## Y2Ge3Si2 in C2/m
r2SCAN+rVV10 results
conventional cell volume: 279.1 Å³
number of atoms in the cell: 14
volume per atom: 19.94 Å³

## L12 In3Sc
SevenNet-0 (machine-learned potential) results
conventional cell volume (4 atoms): 93.63 Å³

## WMoCs4O4S4 in C2
SevenNet-l3i5 (machine-learned potential) results
conventional cell volume (28 atoms): 912.5 Å³

## InPd4Ca5 in P4/mmm
r²SCAN results
conventional cell volume (10 atoms): 227.8 Å³

## MnBaO2 in P3121
r2SCANh results
conventional cell volume: 206.0 Å³
number of atoms in the cell: 12
volume per atom: 17.17 Å³

## Al2Pt3Nb in P4/mmm
SevenNet-l3i5 (machine-learned potential) results
conventional cell volume (6 atoms): 92.26 Å³

## TaInK4Cl12 in R-3m
PBEsol results
conventional cell volume (hexagonal axes): 1512 Å³
number of atoms in the cell: 54
volume per atom: 28.01 Å³

## K2Cd2STeSe in Cm
PBEsol results
conventional cell volume: 432.6 Å³
number of atoms in the cell: 14
volume per atom: 30.90 Å³

## Ga4Mn in Im-3m
PBEsol results
conventional cell volume: 169.6 Å³
number of atoms in the cell: 10
volume per atom: 16.96 Å³

## BeB2C2 in Pmc21
r²SCAN results
conventional cell volume (Z = 2): 79.20 Å³

## Sr4In2Zn6Sn3Ge5 in Fmm2
r²SCAN results
conventional cell volume: 1850 Å³
number of formula units Z: 4

## NiHfP in P63/mmc
PBEsol results
conventional cell volume: 84.59 Å³
number of formula units Z: 2

## TaGd2O5 in P21/c
r²SCAN results
conventional cell volume (Z = 4): 493.4 Å³

## LiMgSrSi2 in P42/mmc
TM results
conventional cell volume (10 atoms): 210.0 Å³

## SnTiSr2O6 in Pmm2
MACE-MPA-0 (machine-learned potential) results
conventional cell volume: 131.3 Å³
number of formula units Z: 1
volume per atom: 13.13 Å³

## Cs2TlInBr4 in P2/m
PET-OMat-S (machine-learned potential) results
conventional cell volume (8 atoms): 352.3 Å³
volume per atom: 44.04 Å³

## AlNi2P in P21/c
PBEsol results
conventional cell volume: 193.4 Å³
number of atoms in the cell: 16

## GaKP2 in P212121
HSE06 results
conventional cell volume: 404.0 Å³
number of atoms in the cell: 16

## Al2Sb3F15 in R3
r²SCAN results
conventional cell volume (hexagonal axes): 888.6 Å³
number of atoms in the cell: 60

## C20H10N4S2 in P-1
rVV10 results
conventional cell volume: 397.7 Å³
number of formula units Z: 1

## Co4FeSb4 in I4/m
SevenNet-l3i5 (machine-learned potential) results
conventional cell volume (18 atoms): 306.6 Å³

## AgTaO3 in R-3c
MS2 results
conventional cell volume (hexagonal axes, Z = 6): 360.9 Å³

## Be2Ba3As4 in C2/m
PET-MAD-S 1.6 (machine-learned potential) results
conventional cell volume (Z = 2): 478.2 Å³
volume per atom: 26.57 Å³

## Pt3Fe2Mo in P4/mmm
PBEsol results
conventional cell volume: 83.47 Å³
number of atoms in the cell: 6